DFT results

formula & symmetry & functional & result \\
\hline
LaAu2Sn2 & P4/nmm & r2SCAN & La-5d N(E$_{F}$) per eV per La atom 0.63; La-4f N(E$_{F}$) per eV per La atom 0.13; Au-5d N(E$_{F}$) per eV per Au atom 0.097; Sn-5s N(E$_{F}$) per eV per Sn atom 0.052; Sn-5p N(E$_{F}$) per eV per Sn atom 0.37 \\
CaCu2Ga & P63/mmc & r2SCAN & Ca-3d N(E$_{F}$) per eV per Ca atom 0.28; Cu-3d N(E$_{F}$) per eV per Cu atom 0.097; Ga-4s N(E$_{F}$) per eV per Ga atom 0.035; Ga-4p N(E$_{F}$) per eV per Ga atom 0.61 \\
La4Co3Cu & Pmm2 & r2SCAN & La-5d N(E$_{F}$) per eV per La atom 0.78; La-4f N(E$_{F}$) per eV per La atom 0.087; Co-3d N(E$_{F}$) per eV per Co atom 0.74; Cu-3d N(E$_{F}$) per eV per Cu atom 0.15 \\
SrAu2GaSn & I-4m2 & r2SCAN & Sr-4d N(E$_{F}$) per eV per Sr atom 0.43; Au-5d N(E$_{F}$) per eV per Au atom 0.10; Ga-4s N(E$_{F}$) per eV per Ga atom 0.087; Ga-4p N(E$_{F}$) per eV per Ga atom 0.47; Sn-5s N(E$_{F}$) per eV per Sn atom 0.062; Sn-5p N(E$_{F}$) per eV per Sn atom 0.46 \\
CaLa$_{2}$Pd$_{4}$As$_{4}$ & Pmmm, No. 47 & r2SCAN & Ca-3d N(E$_{F}$) per eV per Ca atom 0.20; La-5d N(E$_{F}$) per eV per La atom 0.42; La-4f N(E$_{F}$) per eV per La atom 0.046; Pd-4d N(E$_{F}$) per eV per Pd atom 0.095; As-4s N(E$_{F}$) per eV per As atom 0.010; As-4p N(E$_{F}$) per eV per As atom 0.14 \\
Ca5Pd4In & P4/mmm & r2SCAN & Ca-3d N(E$_{F}$) per eV per Ca atom 0.31; Pd-4d N(E$_{F}$) per eV per Pd atom 0.11; In-5s N(E$_{F}$) per eV per In atom 0.057; In-5p N(E$_{F}$) per eV per In atom 0.92 \\
BaSc2Pt9 & R-3m & r2SCAN & Ba-5d N(E$_{F}$) per eV per Ba atom 0.47; Sc-3d N(E$_{F}$) per eV per Sc atom 0.74; Pt-5d N(E$_{F}$) per eV per Pt atom 0.58 \\
Mg4Pt15Al & P4/mmm & r2SCAN & Pt-5d N(E$_{F}$) per eV per Pt atom 0.88; Al-3p N(E$_{F}$) per eV per Al atom 0.13 \\